{"compound": "rhombohedral Cs8BaPbBr12", "space_group": "R-3, no. 148", "method": "PET-OMat-S (machine-learned potential)", "unit-cell volume (hexagonal axes) [Å³]": 3097, "number of atoms in the cell": 66}
{"compound": "orthorhombic ordered Zr0.25Hf0.75N", "space_group": "Cmmm, no. 65", "method": "PET-OMat-S (machine-learned potential)", "volume of the unit cell [Å³]": 188.4, "number of atoms in the cell": 16}
{"compound": "hexagonal CaCo2Zn3", "space_group": "P6/mmm, no. 191", "method": "PBE", "cell volume [Å³]": 95.10, "number of atoms in the cell": 6}
{"compound": "cubic Sr3AuN", "space_group": "Pm-3m, no. 221", "method": "optB88-vdW", "unit cell volume [Å³]": 137.1, "number of atoms in the cell": 5, "volume per atom [Å³]": 27.41}
{"compound": "rhombohedral Zn5S2Se2Te", "space_group": "R3m, no. 160", "method": "LDA", "unit-cell volume (hexagonal axes) [Å³]": 658.2, "number of formula units Z": 3, "volume per atom [Å³]": 21.94}
{"compound": "orthorhombic IrRu2", "space_group": "Immm, no. 71", "method": "HSE06", "conventional cell volume (Z = 2) [Å³]": 80.86}
{"compound": "trigonal MgAgAu2Al2", "space_group": "P-3m1, no. 164", "method": "r2SCAN", "unit-cell volume [Å³]": 100.9, "number of atoms in the cell": 6, "volume per atom [Å³]": 16.81}
{"compound": "monoclinic K2IBr3", "space_group": "C2/m, no. 12", "method": "HSE06", "unit cell volume [Å³]": 525.3, "number of formula units Z": 2}
{"compound": "rock-salt lithium bromide", "method": "PBEsol", "volume of the conventional unit cell (Z = 4) [Å³]": 158.3}
{"compound": "tetragonal InSc2AlN4", "space_group": "I-4m2, no. 119", "method": "PBE", "volume of the unit cell [Å³]": 180.6, "number of atoms in the cell": 16}
{"compound": "tetragonal BeMgZn2Te4", "space_group": "P-42m, no. 111", "method": "PBEsol", "conventional cell volume (8 atoms) [Å³]": 220.9}
{"compound": "tetragonal Sn2STe", "space_group": "P4/mmm, no. 123", "method": "LDA", "unit cell volume [Å³]": 108.4, "number of formula units Z": 1}
{"compound": "cubic CuW3", "space_group": "Fm-3m, no. 225", "method": "MACE-MPA-0 (machine-learned potential)", "unit cell volume (16 atoms) [Å³]": 244.2}
{"compound": "trigonal HfZrTaN3", "space_group": "P3m1, no. 156", "method": "SevenNet-0 (machine-learned potential)", "conventional cell volume [Å³]": 138.9, "number of formula units Z": 2}
{"compound": "trigonal SrAu2AgZn2", "space_group": "P-3m1, no. 164", "method": "r2SCAN+D4", "conventional cell volume [Å³]": 122.4, "number of formula units Z": 1}
{"compound": "monoclinic CsK3Li2Sb2", "space_group": "Pm, no. 6", "method": "HSE06", "unit cell volume [Å³]": 302.5, "number of formula units Z": 1}
{"compound": "monoclinic CaTiAs2O8", "space_group": "C2/m, no. 12", "method": "PBEsol", "volume of the conventional unit cell (24 atoms) [Å³]": 315.7}
{"compound": "Mg3IrAu2", "space_group": "P4/mmm", "method": "r2SCAN", "volume of the conventional unit cell (Z = 1) [Å³]": 99.14, "volume per atom [Å³]": 16.52}
{"compound": "orthorhombic Ta18N29", "space_group": "Amm2, no. 38", "method": "r2SCAN", "cell volume [Å³]": 1228, "number of atoms in the cell": 94, "volume per atom [Å³]": 13.06}
{"compound": "orthorhombic FrAgPuSe3", "space_group": "Cmcm, no. 63", "method": "r2SCAN+rVV10", "volume of the conventional unit cell (24 atoms) [Å³]": 735.1}
{"compound": "LaSeO3Cl", "space_group": "P21/m", "method": "PBEsol", "volume of the conventional unit cell [Å³]": 276.7, "number of formula units Z": 2}
{"compound": "rhombohedral Mg5HgSSe5", "space_group": "R3, no. 146", "method": "r2SCAN", "unit cell volume (hexagonal axes) [Å³]": 938.5, "number of formula units Z": 3}
{"compound": "COSe", "space_group": "R3m", "method": "r2SCAN+D4", "conventional cell volume (hexagonal axes) [Å³]": 203.9, "number of atoms in the cell": 9}
{"compound": "rhombohedral yttrium indium oxide", "space_group": "R32, no. 155", "method": "LDA", "volume of the unit cell (hexagonal axes) [Å³]": 401.2, "number of atoms in the cell": 30}
{"compound": "monoclinic Bi3As5Te6", "space_group": "Pm, no. 6", "method": "PBEsol", "cell volume (14 atoms) [Å³]": 396.0}
{"compound": "Ba(H2PO4)2", "space_group": "Pccn", "method": "r2SCAN", "cell volume (60 atoms) [Å³]": 688.8}
{"compound": "rhombohedral PdSnF6", "space_group": "R-3, no. 148", "method": "r2SCAN", "unit-cell volume (hexagonal axes, Z = 3) [Å³]": 338.4}
{"compound": "hexagonal hafnium monocarbide", "space_group": "P63/mmc, no. 194", "method": "PBEsol", "unit-cell volume (Z = 2) [Å³]": 52.09}
{"compound": "fcc platinum", "method": "LDA", "unit cell volume (4 atoms) [Å³]": 59.09}
{"compound": "tetragonal AgZnAsO4", "space_group": "I-4, no. 82", "method": "SevenNet-0 (machine-learned potential)", "unit cell volume [Å³]": 218.2, "number of formula units Z": 2, "volume per atom [Å³]": 15.58}
{"compound": "cubic ZrLi", "space_group": "Pm-3m, no. 221", "method": "MACE-MPA-0 (machine-learned potential)", "cell volume V [Å³]": 37.62, "number of atoms in the cell": 2}
{"compound": "VNbO4", "space_group": "Cmmm", "method": "PBE", "cell volume V [Å³]": 133.8, "number of atoms in the cell": 12}